Calculated properties

hexagonal IrRh in P-6m2; PBEsol+DMFT; largest lasting moment of a d shell in the paramagnet: 0.139 μB; largest instantaneous moment of a d shell: 1.315 μB; mass enhancement of the quasiparticles: 1.118
rhombohedral NiO$_6$PtSr$_2$ in R-3, sodium at the strontium position (NaSr), on 1 of 6 sublattice sites; PBEsol+DMFT; largest lasting moment of a d shell in the paramagnet: 0.214 μB; largest instantaneous moment of a d shell: 1.270 μB
MoP in P-6m2, +3% shear strain between [0001] and [11-20]; PBEsol+DMFT; largest lasting moment of a d shell in the paramagnet: 0.077 μB; largest instantaneous moment of a d shell: 1.716 μB; mass enhancement of the quasiparticles: 1.089
cubic Fe$_4$ReV in F-43m; PBEsol+DMFT; largest lasting moment of a d shell in the paramagnet: 0.647 μB; largest instantaneous moment of a d shell: 1.903 μB; mass enhancement of the quasiparticles: 1.740
rhombohedral Pd$_2$SnTi$_2$(10-11) slab in R-3m, film thickness 7.4 Å; PBEsol+DMFT; largest lasting moment of a d shell in the paramagnet: 0.963 μB; largest instantaneous moment of a d shell: 1.854 μB; mass enhancement of the quasiparticles: 1.823
D022 Pt$_3$V in I4/mmm, under biaxial strain of +2.4% in the (001) plane; PBEsol+DMFT; largest lasting moment of a d shell in the paramagnet: 0.595 μB; largest instantaneous moment of a d shell: 1.952 μB; mass enhancement of the quasiparticles: 1.333
rhombohedral Ag$_3$CrSc$_3$Se$_8$ in R-3m; PBEsol+DMFT; largest lasting moment of a d shell in the paramagnet: 3.288 μB; largest instantaneous moment of a d shell: 3.493 μB
orthorhombic Mo$_5$NbTi in Fmm2; PBEsol+DMFT; largest lasting moment of a d shell in the paramagnet: 0.188 μB; largest instantaneous moment of a d shell: 1.762 μB; mass enhancement of the quasiparticles: 1.133
monoclinic CaCoF$_5$ in C2/m, under biaxial strain of -1% in the (001) plane; PBEsol+DMFT; largest lasting moment of a d shell in the paramagnet: 3.799 μB; largest instantaneous moment of a d shell: 3.822 μB
orthorhombic B$_4$Co$_2$V in Immm; PBEsol+DMFT; largest lasting moment of a d shell in the paramagnet: 0.080 μB; largest instantaneous moment of a d shell: 1.748 μB; mass enhancement of the quasiparticles: 1.243
tetragonal GeLaMn in P4/nmm, gallium at the germanium position (GaGe), on 1 of 8 sublattice sites; PBEsol+DMFT; largest lasting moment of a d shell in the paramagnet: 3.574 μB; largest instantaneous moment of a d shell: 3.722 μB
orthorhombic B$_6$Mn$_2$Y in Immm; PBEsol+DMFT; largest lasting moment of a d shell in the paramagnet: 0.677 μB; largest instantaneous moment of a d shell: 1.998 μB; mass enhancement of the quasiparticles: 1.831
Rh3ReAs4 in Pm; PBEsol+DMFT; largest lasting moment of a d shell in the paramagnet: 0.051 μB; largest instantaneous moment of a d shell: 1.193 μB; mass enhancement of the quasiparticles: 1.054
MgBeCu2F8 in P-1; PBEsol+DMFT; largest lasting moment of a d shell in the paramagnet: 0.977 μB; largest instantaneous moment of a d shell: 0.990 μB
rhombohedral Cr$_4$MgS$_8$ in R-3m; PBEsol+DMFT; largest lasting moment of a d shell in the paramagnet: 2.892 μB; largest instantaneous moment of a d shell: 3.168 μB
monoclinic HfS$_3$Se$_5$V$_3$ in Pm; PBEsol+DMFT; largest lasting moment of a d shell in the paramagnet: 0.894 μB; largest instantaneous moment of a d shell: 1.965 μB; mass enhancement of the quasiparticles: 1.758
monoclinic O$_4$RuZn(0 0 1) slab in P2/c, film thickness 5.0 Å; PBEsol+DMFT; largest lasting moment of a d shell in the paramagnet: 0.930 μB; largest instantaneous moment of a d shell: 1.824 μB
orthorhombic Nb$_2$S$_8$VW in Pmm2, neutral vanadium-on-niobium antisite (site 1 of 2), 24-site supercell; PBEsol+DMFT; largest lasting moment of a d shell in the paramagnet: 0.909 μB; largest instantaneous moment of a d shell: 1.955 μB
tetragonal Al$_4$Mn$_2$Sc in I4/mmm; PBEsol+DMFT; largest lasting moment of a d shell in the paramagnet: 1.964 μB; largest instantaneous moment of a d shell: 2.674 μB
YFe2Al2 in I4/mmm; PBEsol+DMFT; largest lasting moment of a d shell in the paramagnet: 1.049 μB; largest instantaneous moment of a d shell: 1.987 μB; mass enhancement of the quasiparticles: 2.455
La2MoSTe4 in Pm; PBEsol+DMFT; largest lasting moment of a d shell in the paramagnet: 0.693 μB; largest instantaneous moment of a d shell: 1.949 μB; mass enhancement of the quasiparticles: 1.276
cubic molybdenum(IV) oxide in Fm-3m, fluorine at the oxygen position (FO), on 1 of 32 sublattice sites; PBEsol+DMFT; largest lasting moment of a d shell in the paramagnet: 1.830 μB; largest instantaneous moment of a d shell: 2.167 μB
trigonal Pt$_2$S$_{10}$VZr$_2$ in P-3m1; PBEsol+DMFT; largest lasting moment of a d shell in the paramagnet: 1.206 μB; largest instantaneous moment of a d shell: 2.037 μB; mass enhancement of the quasiparticles: 2.070
cubic palladium difluoride in Pa-3; PBEsol+DMFT; largest lasting moment of a d shell in the paramagnet: 1.856 μB; largest instantaneous moment of a d shell: 1.894 μB